First-principles data

Crystal; Symmetry; Case; Theory; Remark; Highest phonon wavenumber at q = 0 (without LO–TO splitting) [cm⁻¹]
CClF3; Cmc21; -; MACE-MPA-0+D3(BJ) (machine-learned potential); "doubtful: it relaxed to a cell whose proportions differ from the given one's by over 8%; without LO-TO splitting"; 1056
Ag1 O5 P1 Zr1; C2/c; -; r2SCAN meta-GGA; without LO-TO splitting; 1071
Nb2Sn; P63/mmc; -; DFT (PBEsol); without LO-TO splitting; 243
S1 Sb1 Te1; C2/m; on the lattice of BiTeS; PET-OMAD-S (machine-learned potential); without LO-TO splitting; 288
2H delafossite AuAlO₂; -; -; HISS; without LO-TO splitting; 847
Ge1 Ni5; Cmme; -; DFT (PBEsol); without LO-TO splitting; 309
Pb2MgS2Se; I4/mmm; -; PET-MAD-S 1.6 (machine-learned potential); without LO-TO splitting; 272